scandium aluminum tantalum oxide (ScAlTa2O8) (space group Imm2)
functional: r²SCAN
volume: 11 Å³/atom

bismuth magnesium oxide (Bi2MgO4) (space group P42/mbc)
functional: HSE
calculated least direct gap: 3.40 eV
calculated band gap with spin-orbit coupling: 3.26 eV
calculated least direct gap with spin-orbit coupling: 3.26 eV

BeAg2SiTe4 (space group I-4)
functional: r2SCAN+rVV10
energy above hull: 4 meV/atom
cohesive energy: 3.31 eV/atom
density: 5.74 g/cm³
formation energy with spin-orbit coupling: -0.165 eV/atom

barium palladium germanide (BaPdGe3) (space group Cmcm)
functional: r²SCAN
unscreened plasma energy of free electrons: 4.86 eV
least unscreened plasma energy over polarisations: 3.25 eV
lowest plasmon: 12.47 eV
plasmonic quality −ε1/ε2 at 633 nm: 0.10
sunlight absorbed by an opaque piece: 39 %
daylight through a 10 nm film: 30 %

SrKPS4 (space group Pnma), (010) surface, terminated by a half-occupied layer of S over KSrPS2, from the bulk band edges
functional: HSE
surface ionization energy: 6.4 eV

indium tin bromide (In3SnBr5) (space group P212121)
functional: r2SCAN+rVV10
energy above hull: 15 meV/atom
cohesive energy: 2.85 eV/atom
density: 5.06 g/cm³
formation energy with spin-orbit coupling: -0.754 eV/atom

HgZn2S2Te (space group I-4m2), under an applied pressure of 1.5 GPa
functional: AM05
hole mass (harmonic mean over directions): 0.180 m_e

magnesium zirconate (MgZrO3) (space group R3c)
functional: r²SCAN
remark: without LO-TO splitting
highest zone-center phonon frequency: 739 cm-1

TiV3P6O24 (space group R3)
functional: r2SCAN+U
energy above hull: 29 meV/atom
density: 2.94 g/cm³

intermetallic CoAu2Ga2 (space group P3m1)
functional: GGA-PBEsol
remark: doubtful
density: 12.13 g/cm³

A15 RhNb3
functional: r2SCAN with the coupling to phonons
Sommerfeld coefficient γ in r2SCAN, with any correction for spin-orbit coupling: 6.66 mJ/(mol K²)

ScK2SbTe4 (space group P2/m)
functional: r2SCAN+rVV10
remark: doubtful
hole mass (harmonic mean over directions): 0.588 m_e